Computed values

r²SCAN predicts that YRhPd2B (P4/mmm) has an elastic constant (C11) of 235 GPa, an elastic constant (C12) of 141 GPa, an elastic constant (C13) of 115 GPa, an elastic constant (C33) of 295 GPa, an elastic constant (C44) of 12.9 GPa and an elastic constant (C66) of 9.3 GPa.
r²SCAN predicts that SrPd$_2$Zn (R$\bar{3}$m) has an elastic constant (C11) of 126 GPa, an elastic constant (C12) of 46.4 GPa, an elastic constant (C13) of 27.6 GPa, an elastic constant (C33) of 85.0 GPa, an elastic constant (C44) of 16.0 GPa and an elastic constant (C14) of 3.2 GPa.
r²SCAN predicts that barium metasilicate (C2/c) has an elastic constant (C46) of -2.7 GPa.
r²SCAN predicts that La$_3$BeInS$_7$ (P6$_3$) has an elastic constant (C11) of 97.6 GPa, an elastic constant (C12) of 33.0 GPa, an elastic constant (C13) of 37.5 GPa, an elastic constant (C33) of 78.3 GPa and an elastic constant (C44) of 33.0 GPa.
r²SCAN predicts that PdAu$_5$In$_2$ (Pbam) has an elastic constant (C44) of 25.5 GPa, an elastic constant (C55) of 26.6 GPa and an elastic constant (C66) of 13.1 GPa.
r²SCAN gives V$_6$Ga$_2$N (I4/mmm) an elastic constant (C11) of 223 GPa, an elastic constant (C12) of 161 GPa, an elastic constant (C13) of 135 GPa, an elastic constant (C33) of 280 GPa, an elastic constant (C44) of 124 GPa and an elastic constant (C66) of 121 GPa.
r2SCAN+U predicts that NiMnV$_4$O$_{12}$ (C2) has an elastic constant (C11) of 107 GPa, an elastic constant (C12) of 46.9 GPa, an elastic constant (C13) of 43.2 GPa, an elastic constant (C22) of 87.8 GPa, an elastic constant (C23) of 37.3 GPa and an elastic constant (C33) of 115 GPa.
r²SCAN predicts that ZrMoMn (Imma) has an elastic constant (C11) of 306 GPa, an elastic constant (C12) of 93.1 GPa, an elastic constant (C13) of 112 GPa, an elastic constant (C22) of 248 GPa, an elastic constant (C23) of 85.1 GPa and an elastic constant (C33) of 224 GPa.
r2SCAN+rVV10 gives BaAg$_2$SiSe$_4$ (I222) an elastic constant (C44) of 15.1 GPa, an elastic constant (C55) of 16.6 GPa and an elastic constant (C66) of 25.1 GPa.
r2SCAN+U predicts that NiMn$_3$(PO$_4$)$_4$ (Pm) has an elastic constant (C44) of 53.3 GPa, an elastic constant (C55) of 57.9 GPa, an elastic constant (C66) of 41.6 GPa, an elastic constant (C15) of -0.4 GPa, an elastic constant (C25) of -2.2 GPa and an elastic constant (C35) of -6.3 GPa.
r²SCAN gives LiAc$_4$CuO$_8$ (Cmmm) an elastic constant (C11) of 227 GPa, an elastic constant (C12) of 66.7 GPa, an elastic constant (C13) of 51.3 GPa, an elastic constant (C22) of 199 GPa, an elastic constant (C23) of 67.9 GPa and an elastic constant (C33) of 226 GPa.
r2SCAN+U predicts that Ba3Hf2MoO9 (C2/m) has an elastic constant (C11) of 289 GPa, an elastic constant (C12) of 97.0 GPa, an elastic constant (C13) of 117 GPa, an elastic constant (C22) of 318 GPa, an elastic constant (C23) of 107 GPa and an elastic constant (C33) of 289 GPa.